First-principles data

TaVMoRu [P4mm], +1.5% biaxial strain in the (100) plane | DFT (r2SCAN) | atomic volume 15.4 Å3/atom
HoAsO4 [I41/amd] | DFT (r2SCAN) | ε$_{inf}$ 3.36 | lattice contribution to the static dielectric constant 5.86 | refractive index 1.83 | birefringence 0.115 | optical reflectivity at photon energies below E$_{g}$ 0.086 | electronic part of the polarisability (α$_{el}$) 8.12 Å³ per formula unit
Rb6HBr3F2 [C2/m] | r²SCAN+rVV10 shifted to the HSE06 gap | direct absorption edge (α = 1 μm⁻¹) 5.07 eV | calculated absorption edge offset above E$_{g}$ 0.23 eV | direct absorption edge (α = 10 μm⁻¹) 5.27 eV | direct-transition absorption coefficient α(589 nm) 0.00 per μm | maximum theoretical PV efficiency for a 0.5-micrometer-thick absorber (direct absorption only) 0.0 %
CeLaO$_{4}$Rb$_{2}$ [P2/m] | r²SCAN+U shifted to the HSE06 gap | calculated absorption edge offset above E$_{g}$ 0.42 eV | direct absorption edge (α = 10 μm⁻¹) 5.97 eV | direct-transition absorption coefficient α(589 nm) 0.00 per μm | maximum theoretical PV efficiency for a 0.5-micrometer-thick absorber (direct absorption only) 7.5 %
C$_{2}$H$_{5}$N$_{5}$ [P3$_{1}$] | r²SCAN with spin–orbit coupling | band gap E$_{g}$ including spin-orbit coupling (r2SCAN) 5.59 eV
CoGeTe [Pbca] | r²SCAN shifted to the HSE06 gap | calculated absorption edge offset above E$_{g}$ 0.30 eV | direct absorption edge (α = 10 μm⁻¹) 1.59 eV | direct-transition absorption coefficient α(589 nm) 37 per μm | maximum theoretical PV efficiency for a 0.5-micrometer-thick absorber (direct absorption only) 20.6 %
Ga7AlN5As3 [P3m1], -3% biaxial strain in the (0001) plane | DFT (r2SCAN) | DOS near E$_{F}$ (about ±0.4 eV) 0.077 states/eV per atom | E(ε) − E(0) 23.59 meV per atom | mean in-plane stress σ$_{∥}$ (positive = tensile) -8.742 GPa
Ga$_{2}$O$_{9}$Y$_{4}$ [P2$_{1}$/c], point defect Y$_\text{i}$, at the defect's most favorable μ limit | r²SCAN with HSE06 band edges (remark: further charges may be stable) | midgap formation energy 1.44 eV
MoRu$_{4}$Sc$_{3}$ [P4/mmm] | DFT (r2SCAN) | DOS(E$_{F}$) 0.41 per eV per atom
CoLaN$_{4}$Zr$_{2}$ [Cmcm] | DFT (r2SCAN) (remark: metallic, and in good metals electrons carry most of the heat) | bulk/shear modulus ratio 1.73 | P-wave velocity V$_{P}$ 7.10 km s⁻¹ | transverse acoustic velocity 4.05 km s⁻¹ | mean sound velocity v$_{m}$ 4.51 km s⁻¹ | Debye characteristic temperature 573 K | κ$_{L}$,min 1.5 W/(m·K)
strontium [P6$_{3}$/mmc] | DFT (r2SCAN) | NN Sr–Sr separation 4.31 Å
Ga3AlN4 [Cm], N on Al's site | hybrid DFT (HSE06) | (+/2+) defect level above the top of the valence band 0.65 eV | (+/2+) defect level below the bottom of the conduction band 3.08 eV | (0/+) defect level above the top of the valence band 1.93 eV | (0/+) defect level below the bottom of the conduction band 1.79 eV | (-/0) defect level above the top of the valence band 2.35 eV | (-/0) defect level below the bottom of the conduction band 1.38 eV